Computed values

We ran r2SCAN on Na4OBr2 (I4/mmm) and found that its square root of the per-axis mean-square displacement (MSD) of Na at 0 K is 0.076 Å, its square root of the per-axis mean-square displacement (MSD) of O at 0 K is 0.061 Å and its square root of the per-axis mean-square displacement (MSD) of Br at 0 K is 0.055 Å. When Y3Rh2Ag (P4/mmm) is calculated with r2SCAN, the NN Y–Rh separation is 2.94 Å and the NN Y–Ag separation is 3.14 Å.